Calculations on Na(100) with an In(001) overlayer with r²SCAN+rVV10 yield a work per unit area to separate the interface into two free surfaces of 0.884 J m-2, a shortest interatomic distance across the interface of 3.06 Å and a Φ(In) − Φ(Na) of 1.39 eV.
Calculations on Pmc21 ScAlN2(110) [wurtzite (10-10)] on F-43m InAs(110) with r²SCAN+rVV10 yield a work per unit area to separate the interface into two free surfaces of 0.83 J m-2, a shortest interatomic distance across the interface of 1.98 Å and an interface dipole Δ of -1.95 eV.
With r²SCAN+rVV10, we obtain for YInO₃(101̄0) with an As₂Se₃(010) overlayer a work per unit area to separate the interface into two free surfaces of 0.54 J m-2, a shortest interatomic distance across the interface of 1.78 Å and an interface dipole Δ of 0.69 eV.
Calculations on GaAs(110) with a PtO₂(100) overlayer with r²SCAN+rVV10 yield a work per unit area to separate the interface into two free surfaces of 2.06 J m-2, a shortest interatomic distance across the interface of 1.84 Å and an interface dipole Δ of 1.70 eV.
With r²SCAN+rVV10, we obtain for Fm-3m HfN(100) on F-43m GaSb(110) (remark: this method failed a lab check: work of separation) a work per unit area to separate the interface into two free surfaces of 1.50 J m-2.
With r²SCAN+rVV10, we obtain for AlB₂(101̄1) with a MoC(101̄0) overlayer a work per unit area to separate the interface into two free surfaces of 3.73 J m-2, a shortest interatomic distance across the interface of 1.58 Å and a Φ(MoC) − Φ(AlB₂) of 0.83 eV.
Calculations on HfS₂(0001) with a CuAu₃(111) overlayer with r²SCAN+rVV10 (remark: this method failed a lab check: work of separation) yield a work per unit area to separate the interface into two free surfaces of 0.589 J m-2.
With r²SCAN+rVV10, we obtain for cubic La(111) with a NbAs₂(001) overlayer a work per unit area to separate the interface into two free surfaces of 3.69 J m-2, a shortest interatomic distance across the interface of 2.72 Å and a Φ(NbAs₂) − Φ(La) of 1.96 eV.
With r²SCAN+rVV10, we obtain for ZnSe(110) with a Cs₂PtC₂(101̄0) overlayer a work per unit area to separate the interface into two free surfaces of 0.227 J m-2, a shortest interatomic distance across the interface of 3.63 Å and an interface dipole Δ of -1.47 eV.
With r²SCAN+rVV10, we obtain for Au(100) with an Ac(100) overlayer a work per unit area to separate the interface into two free surfaces of 2.71 J m-2, a shortest interatomic distance across the interface of 3.18 Å and a Φ(Ac) − Φ(Au) of -2.61 eV.
With r²SCAN+rVV10, we obtain for Pm-3n V3Sb(110) on P63/mmc PdTe(10-10) a work per unit area to separate the interface into two free surfaces of 4.01 J m-2, a shortest interatomic distance across the interface of 2.53 Å and a Φ(V₃Sb) − Φ(PdTe) of -1.11 eV.
Calculations on Ti₃AlN(100) with a Na(100) overlayer, coincidence cell 2 with r²SCAN+rVV10 yield a work per unit area to separate the interface into two free surfaces of 0.914 J m-2, a shortest interatomic distance across the interface of 3.10 Å and a Φ(Na) − Φ(Ti₃AlN) of -1.45 eV.